When AlNaSe2 (No. 15) is calculated with r²SCAN, the conventional cell volume is 402.3 Å³ and the number of atoms in the cell is 16.
When 1T-PtS2 is calculated with r²SCAN+D3(BJ), the conventional cell volume is 55.49 Å³ and the number of formula units Z is 1.
When Ta3Pd (Pm-3n) is calculated with GGA-PBEsol, the conventional cell volume (8 atoms) is 135.5 Å³.
We ran r²SCAN on TiLi2GeO5 (No. 129) and found that its conventional cell volume (18 atoms) is 193.1 Å³.
We ran GGA-PBEsol on SnY2La (No. 99) and found that its conventional cell volume is 117.2 Å³, its number of atoms in the cell is 4 and its volume per atom is 29.29 Å³.
When GaY3 (No. 65) is calculated with HSE, the conventional cell volume (Z = 2) is 228.3 Å³ and the volume per atom is 28.54 Å³.
When Hf3Ge2 (No. 127) is calculated with HSE, the conventional cell volume (Z = 2) is 188.5 Å³ and the volume per atom is 18.85 Å³.
We ran r²SCAN+rVV10 on SrGe2O3 (Cmcm) and found that its conventional cell volume (24 atoms) is 420.2 Å³.
When MoMgF6 (No. 163) is calculated with r²SCAN+U, the conventional cell volume (Z = 2) is 202.9 Å³.
We ran MACE-MPA-0 (machine-learned potential) on SbGaN2 (No. 160) and found that its conventional cell volume (hexagonal axes, Z = 3) is 208.2 Å³.
When Na2N3Cl (No. 166) is calculated with r²SCAN, the conventional cell volume (hexagonal axes) is 310.7 Å³ and the number of formula units Z is 3.
When w-InN is calculated with GGA-PBEsol, the conventional cell volume is 62.00 Å³ and the number of atoms in the cell is 4.
We ran r²SCAN on CeIn7B8O24 (No. 148) and found that its conventional cell volume (hexagonal axes, Z = 3) is 1303 Å³.
We ran PET-OMAD-S (machine-learned potential) on CdTlBr3 (No. 62) and found that its conventional cell volume is 581.9 Å³ and its number of formula units Z is 4.
We ran r²SCAN on AlAgSc2 (No. 123) and found that its conventional cell volume is 78.89 Å³, its number of formula units Z is 1 and its volume per atom is 19.72 Å³.
We ran HISS on RhCu5 (P2/m) and found that its conventional cell volume (6 atoms) is 73.46 Å³.
We ran PET-MAD-S 1.6 (machine-learned potential) on VTe4 (No. 124) and found that its conventional cell volume (10 atoms) is 291.1 Å³ and its volume per atom is 29.11 Å³.
When TaAlO4 (No. 36) is calculated with r²SCAN+rVV10, the conventional cell volume is 282.0 Å³, the number of formula units Z is 4 and the volume per atom is 11.75 Å³.
We ran PET-OMAD-S (machine-learned potential) on Ru6ZrP4 (No. 187) and found that its conventional cell volume is 147.8 Å³ and its number of formula units Z is 1.
When Al4Cu2NiRu (No. 65) is calculated with GGA-PBE, the conventional cell volume is 208.8 Å³ and the number of atoms in the cell is 16.
We ran PET-OMAD-S (machine-learned potential) on Mg4ZnCd3Ga4 (P-43m) and found that its conventional cell volume (12 atoms) is 254.5 Å³.
When ZrBaTe3 (No. 63) is calculated with r²SCAN+rVV10, the conventional cell volume (20 atoms) is 672.4 Å³.
When Ga3Zn3Mg10 (No. 189) is calculated with r²SCAN, the conventional cell volume (Z = 1) is 313.3 Å³ and the volume per atom is 19.58 Å³.
When Gd-211 (CuGd2BaO5) is calculated with r²SCANh, the conventional cell volume is 506.5 Å³, the number of formula units Z is 4 and the volume per atom is 14.07 Å³.